Calculated properties

At the DFT (r2SCAN) level, Hf3PdPt2Zn2Al in Amm2 shows an E_hull of 0.0 meV atom⁻¹, a cohesive energy of the solid of 5.44 eV atom⁻¹, a density of states at the Fermi level of 0.45 per eV per atom, a bare Sommerfeld coefficient of 9.54 mJ/(mol K²), a ρ of 12.85 g/cm³ and a heat of formation with spin-orbit effects included of -0.875 eV atom⁻¹.
According to PET-OMAD-S (machine-learned potential), ordered Zr0.5Ti0.5N in P-6m2 has a lowest zone-centre optic mode frequency (negative when imaginary) of 200.3 cm-1, a coefficient of linear expansion at room temperature averaged over the three principal axes of 8.059 ppm/°C, a basal-plane linear expansion coefficient α_⊥ at room temperature of 7.247 ppm/°C, a linear thermal expansivity along c at room temperature of 9.683 ppm/°C, an average Grüneisen parameter at room temperature of 1.888 and a C_p at room temperature of 38.26 J/(mol K).
According to DFT (r2SCAN), Sr2Cu3ZnAs4 in P-4m2 has an E_hull of 25 meV atom⁻¹, a cohesive energy of the solid of 3.46 eV atom⁻¹, a density of states at the Fermi level of 0.14 per eV per atom, a bare Sommerfeld coefficient of 3.2 mJ/(mol K²) and a ρ of 6.35 g/cm³.
At the DFT (r2SCAN) level, FePt3Zn2 in P4/mmm shows an E_hull of 53 meV atom⁻¹, a cohesive energy of the solid of 4.59 eV atom⁻¹, a density of states at the Fermi level of 0.43 per eV per atom, a bare Sommerfeld coefficient of 6.12 mJ/(mol K²), a ρ of 15.05 g/cm³ and a heat of formation with spin-orbit effects included of -0.453 eV atom⁻¹.
At the PET-MAD, harmonic, on a structure that the potential relaxed and DFT didn't level, Nb8Si in C2/m shows an edge ratio ν_high/ν_low of the lowest-lying vibrational band gap predicted by an ML potential (1 for a gapless spectrum) of 1.39, a zero-point vibrational energy (ZPVE) from a machine-learning interatomic potential of 31.8 meV atom⁻¹ and a S_vib (298 K, MLIP) of 295.2 J/(mol K).
According to DFT (r2SCAN), SrO2 in I4/mmm has a heat capacity at constant volume (50 K) of 17.4 J/(mol K), a heat capacity at constant volume (100 K) of 40.2 J/(mol K), a heat capacity at constant volume (200 K) of 57.6 J/(mol K), a heat capacity at constant volume (298 K) of 63.9 J/(mol K), a heat capacity at constant volume (600 K) of 70.8 J/(mol K) and a heat capacity at constant volume (1000 K) of 73.2 J/(mol K). Experimentally, it has a heat capacity of 69 J/(mol K) (298 K).
At the r2SCAN+rVV10 level, Ca2AgSb in P4/mmm shows an E_hull of 137 meV atom⁻¹, a cohesive energy of the solid of 3.33 eV atom⁻¹, a density of states at the Fermi level of 0.26 per eV per atom, a bare Sommerfeld coefficient of 2.48 mJ/(mol K²), a ρ of 4.93 g/cm³ and a heat of formation with spin-orbit effects included of -0.732 eV atom⁻¹.
According to DFT (r2SCAN), Gd2Re2Si2B in C2/m has a cohesive energy of the solid of 6.15 eV atom⁻¹, a density of states at the Fermi level of 0.49 per eV per atom, a bare Sommerfeld coefficient of 8.12 mJ/(mol K²), a ρ of 10.09 g/cm³ and a heat of formation with spin-orbit effects included of -0.621 eV atom⁻¹.
According to PBEsol+DMFT, Ag2CdVTe4 in I-42m (-1.5% uniaxial strain along [001], other dimensions held) has a coefficient of the T-linear term in the electronic heat capacity of 31.376 mJ/(mol K²).
According to DFT (r2SCAN), CuMn4S8 in F-43m has an E_hull of 6 meV atom⁻¹, a cohesive energy of the solid of 3.89 eV atom⁻¹, a density of states at the Fermi level of 0.32 per eV per atom, a bare Sommerfeld coefficient of 9.6 mJ/(mol K²) and a ρ of 3.85 g/cm³.
According to r2SCAN, harmonic, at constant volume, ScTi2B2N2 in R-3m has a C_V(298 K) from r2SCAN harmonic phonons of 116.2 J/(mol K).
According to DFT (r2SCAN), Ba3Sr3Zn2In in P-62m has an E_hull of 41 meV atom⁻¹, a cohesive energy of the solid of 2.08 eV atom⁻¹, a density of states at the Fermi level of 0.45 per eV per atom, a bare Sommerfeld coefficient of 9.54 mJ/(mol K²) and a ρ of 4.13 g/cm³.
At the DFT (r2SCAN) level, CsPdF3 in Pm-3m shows a heat capacity at constant volume (50 K) of 33.5 J/(mol K), a heat capacity at constant volume (100 K) of 72.5 J/(mol K), a heat capacity at constant volume (200 K) of 104.5 J/(mol K), a heat capacity at constant volume (298 K) of 114.5 J/(mol K), a heat capacity at constant volume (600 K) of 122.0 J/(mol K) and a heat capacity at constant volume (1000 K) of 123.5 J/(mol K).
At the PET-OMAD-S (machine-learned potential) level, Y3MgPt4Sb4 in P-43m shows a coefficient of linear expansion at room temperature averaged over the three principal axes of 10.68 ppm/°C, an average Grüneisen parameter at room temperature of 1.867, a C_p at room temperature of 293.3 J/(mol K) and a 298.15 K entropy of 466.6 J/(mol K).
According to DFT (r2SCAN), La3Rh2Ga9 in Immm has an E_hull of 63 meV atom⁻¹, a cohesive energy of the solid of 4.17 eV atom⁻¹, a density of states at the Fermi level of 0.35 per eV per atom, a bare Sommerfeld coefficient of 11.3 mJ/(mol K²) and a ρ of 7.71 g/cm³.
According to PBEsol+DMFT, cubic niobium-tin (Nb3Sn) has a coefficient of the T-linear term in the electronic heat capacity of 21.780 mJ/(mol K²). In the lab, Nb3Sn (Pm-3n) shows a Sommerfeld coefficient of 54 mJ/(mol K²) (0 K, sintered powder, in 52 kG field).